formula, symmetry, system, method, remark, result, expt.
trigonal Mg3RhPt2, #164, "(10-10) facet, 11.4 Å slab", optPBE-vdW, -, E_vac − EF 4.3 eV, -
tetragonal Pt5Ni, #123, -, EAM (force field), -, lowest q = 0 optical phonon frequency ν_opt (minus sign if imaginary) 54.31 cm^-1, -
Ba4InIrO8, Cmmm, -, r2SCAN, -, average net Bader charge per Ba atom 1.55 e; average net Bader charge per In atom 1.93 e; average net Bader charge per Ir atom 1.99 e; average net Bader charge per O atom -1.27 e, -
Ir3Be on an a-HfSiO4 substrate, -, -, r2SCAN, a learned potential made the glass, "Φm,vac (separated metal slab) 4.55 eV; unrelaxed Wad 1.80 J/m2", -
rhombohedral BaPt3, #166, -, r2SCAN, -, Fermi-level DOS projected onto Ba 5d orbitals (per eV per Ba atom) 0.13; Fermi-level DOS projected onto Pt 5d orbitals (per eV per Pt atom) 0.53, -
TlCrGeS3, P21/m, -, r2SCAN, -, enthalpy of formation -0.7 eV per atom, -
Heusler YbAu2In, -, -, r2SCAN, -, bulk modulus K 85 GPa, -
trigonal Y3PtGa3Sn2, #157, "neutral interstitial C atom (C_i), 27-atom simulation cell, with respect to the elemental phases", PBEsol, -, defect formation energy 1.6 eV, -
triclinic Ca3GeSi2O9, #2, -, HSE06, -, volume 14 Å³/atom, -
B1 calcium monosulfide, -, -, LAK, -, computed Eg^dir 3.92 eV, "smallest direct gap = 5.34 eV (NaCl type, single crystal, 2 K, direct gap at X point)"
monoclinic LiHP2O6, #15, -, r²SCAN shifted to the HSE06 gap, -, direct-transition absorption onset at α = 1 × 10⁴ cm⁻¹ 8.40 eV; computed optical absorption onset relative to Eg 0.65 eV; direct-transition absorption onset at α = 10 × 10⁴ cm⁻¹ 9.55 eV; α at 589 nm (direct transitions only) 0.00 per μm; limiting efficiency of a 0.5-micrometre-thick solar cell based on the direct absorption spectrum 0.0 %, -
CaHfCu2, P4/mmm, -, r2SCAN, -, "plasma energy 4.20 eV; rms Fermi velocity ⟨v_F²⟩^(1/2) 4.61 ×10⁵ m/s; interconnect figure of merit ρλ 13.6 ×10⁻¹⁶ Ω m²; ωp,min 2.35 eV; largest principal value of ωp 4.86 eV; electrical resistivity times electron mean free path (ρ·λ) for transport along the best axis 10.4 ×10⁻¹⁶ Ω m²", -
W2Si, I4/mcm, -, r2SCAN, -, mean formation energy of a set of vacancies 1.85 eV, -
monoclinic LuAlNb2O8, #8, -, PBEsol, -, volume 13 Å³/atom, -
monoclinic Hf2Ti3Si4, #14, -, r2SCAN, -, volume 16 Å³/atom, -
monoclinic In5Te6, #12, -, r²SCAN+rVV10, -, lowest energy change on exchanging the positions of two dissimilar atoms 1.89 eV, -
triclinic In11Sb3O24, #1, -, r2SCAN, -, energy above the hull (EAH) 18 meV/atom; cohesive energy Ec 4.46 eV per atom; theoretical density 7.17 g/cm³; spin-orbit-corrected formation energy per atom -1.767 eV per atom, -
rhombohedral Ba3W2O9, #166, -, r2SCAN, -, modulus of rigidity (G) 60.8 GPa; elastic modulus (E) 154 GPa; Poisson ratio 0.27; theoretical density 7.71 g/cm³; B 108 GPa; universal anisotropy index A^U 0.41, -
orthorhombic Y2ZrRhPt2Zn3, #38, -, r2SCAN, -, C11 143 GPa; C12 111 GPa; C13 99.5 GPa; C22 155 GPa; C23 98.3 GPa; C33 156 GPa, -
P4/mmm K2PdCl4(001) on R-3m BaTiF6(10-10), -, -, r²SCAN+rVV10, -, separation work 0.440 J/m2; minimum interfacial distance 2.57 Å; interfacial dipole energy -1.41 eV, -
C40 HfSn2, -, -, PBEsol with spin–orbit coupling, -, temperature coefficient of resistance (TCR) at 300 K 0.35 % per K; electrical resistivity at 77 K 3.9 μΩ cm; 8 nm wire resistivity at 300 K along the best of three axes 36 μΩ cm; 300 K current-weighted mean free path of conduction electrons 8.7 nm; Drude scattering time τ at 300 K 12 fs; electronic thermal conductivity κe at 300 K estimated using the Wiedemann-Franz law 36 W m-1 K-1, -
tetragonal Sr2MnTeO6, #87, "(001) facet, outermost layer a half-occupied layer of Sr, subsurface O", r²SCAN+U, -, surface energy γ 1.3 J/m2, -
orthorhombic K3TaS4, #62, -, r²SCAN+rVV10, -, energy above the hull (EAH) 0.0 meV/atom; cohesive energy Ec 4.41 eV per atom; theoretical density 3.09 g/cm³; spin-orbit-corrected formation energy per atom -1.480 eV per atom, -
monoclinic Na8Ga2O7, #14, "vacancy on the Ga sublattice (V_Ga), 4e (0.19, 0.72, 0.15)", r²SCAN with HSE06 band edges, further charges may be stable, zero-phonon energy for electron capture at a centre of charge 0 2.01 eV; Franck–Condon shift for electron capture at charge 0 0.90 eV; average phonon energy for electron capture in charge state 0 67 meV; lower limit on the Huang–Rhys factor for electron capture by a center of charge 0 13.5; classical nonradiative multiphonon (NMP) barrier for electron capture in charge state 0 0.34 eV; emission peak energy for radiative electron capture in charge state 0 1.11 eV, -
Au4BP, P4/mmm, -, PBEsol, -, enthalpy of formation 0.4 eV per atom, -
Sr3Bi2Te2S4, R-3m, -, r²SCAN+rVV10, -, modulus of rigidity (G) 23.3 GPa; elastic modulus (E) 58.1 GPa; Poisson ratio 0.24; theoretical density 5.45 g/cm³; B 36.4 GPa; universal anisotropy index A^U 0.94, -
"ScPt (110) [Pm-3m] contact to RbHgF3 (100) [Pm-3m], fit 2", -, -, r²SCAN+rVV10 with HSE06 band edges, this method failed a lab check: a barrier's change between two metals on one substrate, electron Schottky barrier 0.177 eV; hole Schottky barrier 2.05 eV, -
tetragonal Fe8Co, #139, -, r2SCAN, -, phonon free energy at 50 K 41 meV/atom; phonon free energy at 100 K 40 meV/atom; phonon free energy at 200 K 28 meV/atom; phonon free energy at 298 K 6 meV/atom; phonon free energy at 600 K -103 meV/atom; phonon free energy at 1000 K -305 meV/atom, -
SrBi2Nb2O9, Cmc21, Bi on Nb's site, r²SCAN with HSE06 band edges, -, zero-phonon line for hole capture in charge state -2 1.94 eV; Franck-Condon shift dFC for capture of a hole by a center of charge -2 0.75 eV; mean energy of the phonons coupled to hole capture by a centre of charge -2 69 meV; lower-bound Huang-Rhys factor for capture of a hole by the defect with charge -2 10.8; classical hole capture barrier (q = -2) 0.47 eV; emission maximum assuming radiative hole capture by a center of charge -2 1.19 eV, -
Y3Zr2Zn3, Immm, -, r2SCAN, -, interband part of Im ε(ω) at a photon energy of 3 eV 15; interband part of Im ε(ω) at a photon energy of 5 eV 5.4, -
FeAl, Imma, -, r2SCAN, -, product of resistivity and electron mean free path along the least favourable axis 22.3 ×10⁻¹⁶ Ω m², -
orthorhombic Ga2VO4, #74, evaluated at temperature T = 600 K, r²SCAN+U, -, phonon frequency at which cumulative κ_lat reaches 50% of the total 80 cm^-1; phonon frequency at which cumulative κ_lat reaches 90% of the total 212 cm^-1, -